Simulation summary

HSE06 predicts that the (010) facet of NiMg2O3 (Immm, no. 71) (NiMg2O3-terminated, with NiMg2O3 beneath, from the bulk band edges) has a surface electron affinity χ of 0.41 eV. HSE06 predicts that the (001) facet of Ta2AlO6 (P42/mnm, no. 136) (TaO2-terminated, with AlO2 beneath, from the bulk band edges) has a surface electron affinity χ of 4.10 eV. HSE06 gives the (010) facet of Cd6SSe5 (Cmmm, no. 65) (16.8 Å thick film) a surface electron affinity χ of 4.98 eV. HSE06 predicts that the (110) surface of Zn3WN4 (Pmn21) (ending in Zn over N and Zn, from the bulk band edges) has a surface electron affinity χ of 2.26 eV. r2SCAN+U gives the (100) facet of trirutile-type Ta2NiO6 (terminated by 3 O, with NiTa2 beneath, from the bulk band edges) a surface electron affinity χ of 5.06 eV. HSE06 gives the (010) facet of ordered Ga0.2Al0.8Sb (Imm2, no. 44) (AlSb-terminated, with AlSb and GaSb beneath, from the bulk band edges) a surface electron affinity χ of 3.52 eV. HSE06 predicts that the (01-12) facet of ordered W0.5Mo0.5F3 (R-3, no. 148) (terminated by 2 F, with 2 F and WMo beneath, from the bulk band edges) has a surface electron affinity χ of 4.53 eV. r2SCAN+U gives the (101) facet of tetragonal spinel V2MnO4 (I41/a, no. 88) (terminated by a half-occupied layer of V, with Mn beneath, from the bulk band edges) a surface electron affinity χ of 2.13 eV. HSE06 gives the (210) facet of luzonite-type In0.25Ga0.75P (terminated by a half-occupied layer of Ga, with P beneath, from the bulk band edges) a surface electron affinity χ of 3.41 eV. PBEsol gives a film, in (11-20) orientation, of TlLi2AsI6 (approximately 11 Å thick, indexed in the ordered unit cell, with Br on the outermost I sites) (remark: doubtful: a label or description may not fit the structure that was computed) an electron affinity χ of 4.40 eV. LDA gives a two-dimensional structure of TlCl2Br (Cm, no. 8) (1 layer thick) (remark: doubtful) a surface electron affinity χ of 5.55 eV. HSE06 predicts that the (110) facet of K2NiF4-type ZrBa2O4 (terminated by a half-occupied layer of O, with Ba2ZrO2 beneath, from the bulk band edges) has a surface electron affinity χ of 1.51 eV. r²SCAN gives the (10-10) facet of GaCa3Na3P4 (P63mc, no. 186) (Ca-terminated, with 2 Na beneath, from the bulk band edges) a surface electron affinity χ of 1.34 eV. HSE06 gives the (010) surface of C16H12MnN2O4 (P-1) (ending in half a plane of H over half a plane of H and C, from the bulk band edges) a surface electron affinity χ of 2.47 eV. r²SCAN gives the (100) surface of Mg2HgZnS4 (I-42m) (14.2 Å film) a surface electron affinity χ of 4.01 eV. HSE06 predicts that the (001) facet of ramsdellite TiO2 (O-terminated, with O and Ti beneath, from the bulk band edges) has a surface electron affinity χ of 4.45 eV. In the lab, TiO2 (phase not stated) shows a surface electron affinity of 4.1 eV.